DFT results

C$_{11}$H$_{10}$AgF$_3$N$_6$O$_3$S in #2 by r²SCAN+rVV10 => energy above the convex hull 347 meV per atom, E$_{coh}$ 4.71 eV atom⁻¹, density ρ 2.20 g/cm3
ruthenium tetracarbonyl in #72 by r²SCAN+rVV10 => energy above the convex hull 230 meV per atom, E$_{coh}$ 6.13 eV atom⁻¹, density ρ 2.61 g/cm3
rubidium sodium mercury fluoride (RbNa$_2$HgF$_8$) in #2 by r²SCAN => energy above the convex hull 35 meV per atom, E$_{coh}$ 2.81 eV atom⁻¹, density ρ 4.06 g/cm3, formation enthalpy with spin-orbit coupling -1.949 eV atom⁻¹
Ba$_4$Mg(CN$_2$)$_4$F$_2$ in #14 by r²SCAN => energy above the convex hull 0.0 meV per atom, E$_{coh}$ 5.67 eV atom⁻¹, density ρ 4.47 g/cm3
C$_6$H$_{10}$N$_4$O in #2 by r²SCAN+rVV10 => energy above the convex hull 190 meV per atom, E$_{coh}$ 4.53 eV atom⁻¹, density ρ 1.25 g/cm3
C7H11NO8Sr in P-1 by r²SCAN+rVV10 => energy above the convex hull 113 meV per atom, E$_{coh}$ 4.84 eV atom⁻¹, density ρ 2.12 g/cm3
NpPS$_4$ in #142 by r²SCAN => energy above the convex hull 0.0 meV per atom, E$_{coh}$ 4.42 eV atom⁻¹, density ρ 4.53 g/cm3, formation enthalpy with spin-orbit coupling -1.121 eV atom⁻¹
strontium europium titanium oxide (SrEu$_2$Ti$_2$O$_7$) in #139 by r²SCAN => energy above the convex hull 0.0 meV per atom, E$_{coh}$ 6.36 eV atom⁻¹, density ρ 6.52 g/cm3
Ag$_3$BiSb$_2$S$_6$ in #2 by r²SCAN => energy above the convex hull 7 meV per atom, E$_{coh}$ 3.09 eV atom⁻¹, density ρ 5.75 g/cm3, formation enthalpy with spin-orbit coupling -0.248 eV atom⁻¹
bismuth disulfide in #12 by r²SCAN+rVV10 => energy above the convex hull 11 meV per atom, E$_{coh}$ 3.27 eV atom⁻¹, density ρ 6.29 g/cm3, formation enthalpy with spin-orbit coupling -0.268 eV atom⁻¹
Ba$_2$NiPoO$_6$ in #12 by r²SCAN+U => energy above the convex hull 16 meV per atom, density ρ 7.16 g/cm3, formation enthalpy with spin-orbit coupling -1.894 eV atom⁻¹
barium calcium telluride (BaCa$_2$Te$_3$) in #164 by r²SCAN+rVV10 => energy above the convex hull 25 meV per atom, E$_{coh}$ 4.33 eV atom⁻¹, density ρ 4.69 g/cm3, formation enthalpy with spin-orbit coupling -1.956 eV atom⁻¹
barium zirconium nitride (Ba$_5$Zr$_2$N$_6$) in #2 by r²SCAN => energy above the convex hull 8 meV per atom, E$_{coh}$ 5.05 eV atom⁻¹, density ρ 5.58 g/cm3
RuNb$_3$(PO$_4$)$_6$ in #146 by r²SCAN => energy above the convex hull 0.0 meV per atom, E$_{coh}$ 5.81 eV atom⁻¹, density ρ 3.31 g/cm3
matteuccite (NaHSO$_4$·H$_2$O) by r²SCAN => energy above the convex hull 0.0 meV per atom, E$_{coh}$ 3.97 eV atom⁻¹, density ρ 2.15 g/cm3; vs experiment: density = 2.103 g/cm³ (monoclinic, 286.65 K)
potassium chromium tin bromide (K$_2$CrSnBr$_6$) in #14 by r²SCAN+U+rVV10 => energy above the convex hull 29 meV per atom, density ρ 3.92 g/cm3, formation enthalpy with spin-orbit coupling -1.311 eV atom⁻¹